Computed values

DFT-PBEsol run on YSc2AlN4 (space group R3m) finished: volume of the unit cell (hexagonal axes) = 269.5 Å³, number of formula units Z = 3
DFT-r2SCAN run on tetragonal scheelite BiVO4 finished: volume of the unit cell = 305.8 Å³, number of atoms in the cell = 24, volume per atom = 12.74 Å³
r²SCAN+rVV10 run on LaCl (space group R-3m) finished: volume of the unit cell (hexagonal axes) = 396.2 Å³, number of formula units Z = 6
SevenNet-l3i5 (machine-learned potential) run on TiTaCSn (space group P3m1, #156) finished: volume of the unit cell = 147.6 Å³, number of atoms in the cell = 8
DFT-r2SCAN run on Ag2PbSiO4 (space group I-4) finished: volume of the unit cell (16 atoms) = 230.7 Å³
DFT-r2SCAN run on Zr3HfTi2Ge2Si (space group Amm2, #38) finished: volume of the unit cell (Z = 2) = 333.5 Å³, volume per atom = 18.53 Å³
DFT-r2SCAN run on LaThPd6 (space group P4/mmm, #123) finished: volume of the unit cell (8 atoms) = 147.7 Å³, volume per atom = 18.46 Å³
AM05 run on TaO (space group P4/nmm, #129) finished: volume of the unit cell = 44.96 Å³, number of atoms in the cell = 4
DFT-r2SCAN run on Mn4Ni3As4 (space group P-43m, #215) finished: volume of the unit cell = 168.7 Å³, number of atoms in the cell = 11
DFT-r2SCAN run on Sr4Ag3AuP2Sb2 (space group Imm2, #44) finished: volume of the unit cell = 624.2 Å³, number of atoms in the cell = 24
DFT-PBE run on Cd2AsCl (space group P3m1) finished: volume of the unit cell (Z = 1) = 124.2 Å³, volume per atom = 31.05 Å³
PBEsol+D3(BJ) run on SrS2 (space group I4/mcm) finished: volume of the unit cell = 269.0 Å³, number of atoms in the cell = 12
DFT-r2SCAN run on L10 TiIr finished: volume of the unit cell (2 atoms) = 29.74 Å³
PET-OMat-S (machine-learned potential) run on YB2C (space group Pmma) finished: volume of the unit cell = 89.36 Å³, number of atoms in the cell = 8
DFT-PBEsol run on LaScO3 (space group P3m1, #156) finished: volume of the unit cell = 67.77 Å³, number of formula units Z = 1
DFT-PBE run on CdPbSSe (space group P3m1, #156) finished: volume of the unit cell (Z = 2) = 259.8 Å³